When SrAgPt₂Sn (I-4m2, No. 119) is calculated with DFT-r2SCAN, the density ρ is 10.55 g/cm^3, the mean nearest-neighbor separation is 2.793 angstrom, the lattice parameter a is 4.304 angstrom, the unit-cell edge length c is 11.97 angstrom and the average of the 4 shortest interatomic distances from the Ag site is 2.743 angstrom.

We ran r2SCAN+rVV10 on SO (P3₁, No. 144) and found that its density ρ is 2.00 g/cm^3, its E_compound − E_competing phases is 34 meV per atom and its crystal binding energy relative to isolated atoms is 3.73 eV per atom.

We ran DFT-r2SCAN on Li₄SrP₂ (R-3m, No. 166) and found that its density ρ is 2.36 g/cm^3, its E_compound − E_competing phases is -13 meV per atom and its crystal binding energy relative to isolated atoms is 3.09 eV per atom.

We ran rev-vdW-DF2 on SnSeS (P-4m2, No. 115) and found that its density ρ is 4.623 g/cm^3, its mean nearest-neighbor separation is 2.514 angstrom, its lattice parameter a is 3.880 angstrom, its unit-cell edge length c is 10.96 angstrom and its average of the 4 shortest interatomic distances from the Sn site is 2.514 angstrom.

We ran r2SCAN+rVV10 on amorphous Si₂₄Ba₈.₇La₈.₇O₃₆.₃N₂₂.₃ (remark: a learned potential made the glass) and found that its density ρ is 4.430 g/cm^3, its modulus of elasticity is 88.995 GPa, its average cation CN is 5.412, its mean bond distance is 2.276 angstrom and its formation energy E_f is -2.499 eV per atom.

We ran DFT-r2SCAN on ThRu₄Sb₂As₁₀ (C2/m, No. 12) and found that its density ρ is 8.29 g/cm^3, its E_compound − E_competing phases is 48 meV per atom and its crystal binding energy relative to isolated atoms is 4.31 eV per atom.

When rocksalt LuTe is calculated with DFT-r2SCAN, the density ρ is 9.21 g/cm^3, the E_compound − E_competing phases is 89 meV per atom, the crystal binding energy relative to isolated atoms is 4.53 eV per atom and the total density of states (TDOS) at EF is 0.54 per eV per atom.

When CaYPd4Si2P2 (Pmn21) (2 + 2 superlattice) is calculated with DFT-r2SCAN, the density ρ is 6.640 g/cm^3, the mean nearest-neighbor separation is 2.485 angstrom, the lattice parameter a is 4.112 angstrom, the unit-cell parameter b is 8.235 angstrom, the unit-cell edge length c is 9.938 angstrom and the mean separation ⟨d⟩ between calcium and its 16 closest neighbors is 3.178 angstrom.

When BaGa₂O₄ (I4₁/a, No. 88) is calculated with DFT-r2SCAN, the density ρ is 5.775 g/cm^3, the mean nearest-neighbor separation is 1.991 angstrom, the lattice parameter a is 6.328 angstrom, the unit-cell edge length c is 9.786 angstrom and the average of the 4 shortest interatomic distances from the Ga site is 1.904 angstrom.

When B2 YIr is calculated with DFT-r2SCAN, the density ρ is 11.70 g/cm^3, the E_compound − E_competing phases is 0 meV per atom, the crystal binding energy relative to isolated atoms is 6.48 eV per atom and the total density of states (TDOS) at EF is 0.25 per eV per atom.

We ran DFT-r2SCAN on Be2PN3 (Cc) and found that its density ρ is 3.24 g/cm^3, its E_compound − E_competing phases is -161 meV per atom and its crystal binding energy relative to isolated atoms is 5.39 eV per atom.

We ran DFT-r2SCAN on Ga7AlBi8 (F-43m) and found that its density ρ is 7.07 g/cm^3, its E_compound − E_competing phases is 2 meV per atom, its crystal binding energy relative to isolated atoms is 2.63 eV per atom and its total density of states (TDOS) at EF is 0.04 per eV per atom.

When NpTi₂O₆ (C2/m, No. 12) is calculated with r2SCAN+U, the density ρ is 6.37 g/cm^3 and the E_compound − E_competing phases is -12 meV per atom.

We ran r2SCAN+D4 on L-SbOF (Pnma) and found that its density ρ is 5.30 g/cm^3.

We ran DFT-r2SCAN on Sc2SbS (R-3m) and found that its density ρ is 4.75 g/cm^3, its E_compound − E_competing phases is 75 meV per atom, its crystal binding energy relative to isolated atoms is 4.94 eV per atom and its total density of states (TDOS) at EF is 0.47 per eV per atom.

Experiment gives CsSnCl3 (monoclinic, P21/c) a density of 3.45 g/cm³ (single crystal, directly measured density). We ran r2SCAN+rVV10 on CsSnCl₃ (R3c, No. 161) and found that its density ρ is 3.54 g/cm^3, its E_compound − E_competing phases is 12 meV per atom and its crystal binding energy relative to isolated atoms is 3.35 eV per atom.

When MgB₂O₄ (C2/c, No. 15) is calculated with r2SCAN+rVV10, the density ρ is 3.36 g/cm^3, the E_compound − E_competing phases is 17 meV per atom and the crystal binding energy relative to isolated atoms is 6.47 eV per atom.

We ran DFT-r2SCAN on Bi3RuMn2O9 (C2/m) and found that its density ρ is 8.775 g/cm^3, its mean nearest-neighbor separation is 2.031 angstrom, its lattice parameter a is 5.684 angstrom, its unit-cell parameter b is 5.521 angstrom, its unit-cell edge length c is 11.84 angstrom and its interaxial angle β in the conventional cell is 90.09 deg.

Experiment gives TaN (hexagonal, P-62m) a cohesive energy of 7.8 eV per atom (atomization enthalpy at 298 K, thermochemical cycle). Experiment gives TaN (phase not stated) a density of 14.4 g/cm³. We ran DFT-r2SCAN on theta-TaN and found that its density ρ is 15.03 g/cm^3, its E_compound − E_competing phases is 22 meV per atom and its crystal binding energy relative to isolated atoms is 7.71 eV per atom.

When CuMgZn₁₀S₁₁Cl (Pmc2₁, No. 26) is calculated with r2SCAN+rVV10, the density ρ is 3.98 g/cm^3, the E_compound − E_competing phases is 36 meV per atom and the crystal binding energy relative to isolated atoms is 3.40 eV per atom.

We ran r2SCAN+rVV10 on amorphous Si-Ca-O (cation ratio Si:Ca = 70:30) (remark: a learned potential made the glass) and found that its density ρ is 2.56 g/cm^3.

When FePdSnGeS₄ (Pc, No. 7) is calculated with r2SCAN+rVV10, the density ρ is 5.62 g/cm^3, the E_compound − E_competing phases is 64 meV per atom and the crystal binding energy relative to isolated atoms is 4.12 eV per atom.

As measured, BCN (hexagonal) has a density of 2.237 g/cm³ (powder, X-ray density, sample 2 of 3, X-ray diffraction). When BCN (P-3m1, No. 164) is calculated with DFT-r2SCAN, the density ρ is 3.46 g/cm^3 and the E_compound − E_competing phases is 367 meV per atom.

We ran r2SCAN+rVV10 on amorphous Si62Al38 oxynitride with 62% N (remark: a learned potential made the glass) and found that its density ρ is 2.97 g/cm^3.

We ran DFT-r2SCAN on tungsten-iridium-gold glass (55 at.% W, 40 at.% Ir and 5 at.% Au) (remark: a learned potential made the glass) and found that its density ρ is 19.7 g/cm^3.

We ran DFT-r2SCAN on Ti4SiC2 (P63/mmc) and found that its density ρ is 4.44 g/cm^3, its E_compound − E_competing phases is 130 meV per atom, its crystal binding energy relative to isolated atoms is 6.31 eV per atom and its total density of states (TDOS) at EF is 0.48 per eV per atom.

When amorphous Sn-Zn-Ge-In-O (cation ratio Sn:Zn:Ge:In = 75:11:9:5) is calculated with r2SCAN+rVV10 (remark: a learned potential made the glass), the density ρ is 6.375 g/cm^3, the modulus of elasticity is 124.809 GPa, the average cation CN is 5.632, the mean bond distance is 2.047 angstrom and the formation energy E_f is -1.733 eV per atom.

When amorphous La-Si-O (cation ratio La:Si = 72:28) is calculated with r2SCAN+rVV10 (remark: a learned potential made the glass), the density ρ is 5.484 g/cm^3, the modulus of elasticity is 78.434 GPa, the average cation CN is 6.137, the mean bond distance is 2.340 angstrom and the formation energy E_f is -3.575 eV per atom.

When Ti₂Ag (I4/mmm, No. 139) is calculated with DFT-PBEsol, the density ρ is 6.79 g/cm^3, the E_compound − E_competing phases is -15 meV per atom and the total density of states (TDOS) at EF is 0.68 per eV per atom.

Experiment gives Mn2GaC (P63/mmc) a density of 6.96 g/cm³ (theoretical density from lattice parameters). When Mn₂GaC MAX phase is calculated with DFT-r2SCAN, the density ρ is 7.05 g/cm^3, the crystal binding energy relative to isolated atoms is 4.40 eV per atom and the total density of states (TDOS) at EF is 0.385 per eV per atom.

We ran DFT-r2SCAN on Cs2GeICl3 (Pnma) and found that its density ρ is 3.47 g/cm^3, its E_compound − E_competing phases is 8 meV per atom and its crystal binding energy relative to isolated atoms is 3.09 eV per atom.

When Tl2InTaS5 (I4/m) is calculated with DFT-r2SCAN, the density ρ is 6.09 g/cm^3, the E_compound − E_competing phases is 68 meV per atom and the crystal binding energy relative to isolated atoms is 4.03 eV per atom.